Computed values

Formula, Symmetry, System, Method, Remark, Computed band gap with SOC [eV]
AuSn4As3, R3m, -, HSE06, -, 0.00
Er2Os3Ga10, P4/mbm, -, r²SCAN, 4f levels left out, 0.00
PuIr2, Fd-3m, -, r²SCAN, -, 0.00
SrIr2Sb2, P21/m, -, r²SCAN, -, 0.00
Ir2CuZn3, Cmmm, -, r²SCAN, -, 0.00
Ba3ZnTe2O9, P-3m1, -, r²SCAN, -, 0.00
Cu6SnWSe8, F-43m, -, HSE06, -, 0.99
Li60AuNb11O60, P2/m, -, HSE06, -, 3.39
CuB0.375In0.625Se2, I-42d, randomly substituted solid solution, HSE06, -, 1.19
NiAs-type IrSn, P63/mmc, -, r²SCAN, -, 0.00
CaYbAsCl, R3m, -, r2SCAN+rVV10, -, 0.00
ZrRhPt, P63/mmc, -, r²SCAN, -, 0.00
Pd3Pb2S2, R-3m, -, HSE06, -, 0.00
Hg3Ga2I2, P2/m, -, HSE06, -, 0.00
Na3Np2VSe6, C2/m, -, r²SCAN, -, 0.06
Li4ZnGa2SnO8, P43212, -, HSE06, -, 5.00